First-principles data

When cubic copper disulfide (#205) is calculated with r²SCAN, the density is 4.38 g/cm³, the energy above competing phases is 5 meV/atom, the cohesive energy is 3.45 eV/atom and the states at Fermi level is 0.48 per eV per atom. Experiment gives CuS2 (Pa-3) a density of 4.24 g/cm³ (pyrite type).
When tetragonal Na2AlSi (#129) is calculated with r²SCAN, the density is 1.69 g/cm³, the energy above competing phases is 28 meV/atom, the cohesive energy is 2.69 eV/atom and the states at Fermi level is 0.17 per eV per atom.
When orthorhombic HfNiSi (#62) is calculated with r²SCAN, the density is 10.18 g/cm³, the energy above competing phases is -44 meV/atom, the cohesive energy is 6.14 eV/atom and the states at Fermi level is 0.12 per eV per atom.
When NaCo3CrS5 (Cm) is calculated with r²SCAN, the density is 3.83 g/cm³, the energy above competing phases is 24 meV/atom and the cohesive energy is 4.14 eV/atom.
We ran r²SCAN on rhombohedral La5Co3Te4 (#166) and found that its density is 6.42 g/cm³, its energy above competing phases is 26 meV/atom, its cohesive energy is 4.78 eV/atom and its states at Fermi level is 0.60 per eV per atom.
When orthorhombic Hf2Zr (#71) is calculated with r²SCAN, the density is 11.10 g/cm³, the energy above competing phases is 19 meV/atom, the cohesive energy is 6.13 eV/atom and the states at Fermi level is 0.67 per eV per atom.
When TiH2Se3 (P21) is calculated with r2SCAN+D4, the density is 3.65 g/cm³, the energy above competing phases is 48 meV/atom and the states at Fermi level is 0.06 per eV per atom.
When spinel MnTi2O4 is calculated with r²SCAN, the density is 4.56 g/cm³, the cohesive energy is 6.24 eV/atom and the states at Fermi level is 0.439 per eV per atom. As measured, it has a density of 4.48 g/cm³ (spinel, X-ray density).
We ran r²SCAN on Ba2ZnAlSi2 (P-6m2) and found that its density is 4.27 g/cm³, its energy above competing phases is 6 meV/atom, its cohesive energy is 3.54 eV/atom and its states at Fermi level is 0.49 per eV per atom.
When CsCuTe (Pnma) is calculated with r²SCAN, the density is 4.23 g/cm³ and the cohesive energy is 2.99 eV/atom.
When ZnGeTe2 (P3m1) is calculated with r²SCAN, the density is 5.70 g/cm³ and the cohesive energy is 2.72 eV/atom.
We ran r2SCAN+U on orthorhombic Mn2CrCl6 (#58) and found that its density is 3.05 g/cm³ and its energy above competing phases is 27 meV/atom.
We ran r²SCAN on Na5Li5Sb2 (P-3m1) and found that its density is 2.17 g/cm³, its cohesive energy is 1.92 eV/atom and its states at Fermi level is 0.134 per eV per atom.
When tetragonal TlAuF4 (#140) is calculated with r2SCAN+rVV10, the density is 7.48 g/cm³, the energy above competing phases is 83 meV/atom and the cohesive energy is 3.17 eV/atom.
We ran PBEsol on tetragonal Sc3Ru (#121) and found that its density is 4.89 g/cm³ and its states at Fermi level is 1.30 per eV per atom.
We ran r²SCAN on cubic Na12MgTe3F8 (#217) and found that its density is 3.18 g/cm³, its energy above competing phases is 56 meV/atom and its cohesive energy is 3.52 eV/atom.
When orthorhombic NaCdP (#62) is calculated with optB86b-vdW, the density is 4.42 g/cm³ and the energy above competing phases is -73 meV/atom.
We ran r2SCAN+rVV10 on rhombohedral Cs2Pb2O3 (#160) and found that its density is 6.17 g/cm³, its energy above competing phases is 50 meV/atom and its cohesive energy is 3.71 eV/atom.
When LaMg3 (Fm-3m) is calculated with r²SCAN, the density is 3.351 g/cm³, the mean distance to the nearest neighbour is 3.242 Å, the lattice constant a is 7.488 Å and the mean distance from the Mg site to its 8 nearest neighbours is 3.242 Å. Measurements on LaMg3 (Fm-3m) find a = 7.48 Å (BiF3 type (D03)).
When Ca2Sn2P3 (R-3m) is calculated with r²SCAN, the density is 3.97 g/cm³, the energy above competing phases is 51 meV/atom, the cohesive energy is 3.72 eV/atom and the states at Fermi level is 0.36 per eV per atom.
When tetragonal CsGaO2 (#122) is calculated with r2SCAN+rVV10, the density is 5.57 g/cm³, the energy above competing phases is -119 meV/atom and the cohesive energy is 4.43 eV/atom.
When Au8Be (P-3m1) (no spin) is calculated with r²SCAN, the density is 16.83 g/cm³, the cohesive energy is 3.42 eV/atom and the states at Fermi level is 0.33 per eV per atom.
When monoclinic BFO (#9) is calculated with r²SCAN, the density is 7.70 g/cm³, the energy above competing phases is 5 meV/atom and the cohesive energy is 4.58 eV/atom. Experimentally, BiFeO3 (R3c) has a density of 8.37 g/cm³.
We ran r²SCAN on Lu2Ni3Si5 (Ibam) and found that its density is 7.71 g/cm³, its energy above competing phases is -6 meV/atom, its cohesive energy is 5.36 eV/atom and its states at Fermi level is 0.25 per eV per atom.